Computed values

crystal & space group & theory & lowest optical phonon frequency at Γ (imaginary shown as negative) [cm⁻¹] \\
\hline
Ti2V2CN3 & Cmmm & PET-OMat-S (machine-learned potential) & 139.8 \\
CS₂ & P4₂/mnm & optB88-vdW & 56.28 \\